Simulation summary

SevenNet-l3i5 (machine-learned potential) gives lanthanum nitride (La2N) (space group P-3m1, No. 164) (remark: doubtful: it relaxed to a cell whose proportions differ from the given one's by over 8%) a cell volume of 76.70 Å³, a number of atoms in the cell of 3 and a volume per atom of 25.57 Å³. HSE06 gives yttrium cobalt carbide (Y3CoC4) (space group C2/m, No. 12) a cell volume (16 atoms) of 229.1 Å³. SCAN gives α-NaFeO2-type SrHfN2 (space group R-3m) a cell volume (hexagonal axes) of 169.3 Å³ and a number of atoms in the cell of 12. PET-OMat-S (machine-learned potential) predicts that strontium palladium platinum arsenide (SrPdPtAs2) (space group P4/nmm, No. 129) has a cell volume (Z = 2) of 204.5 Å³.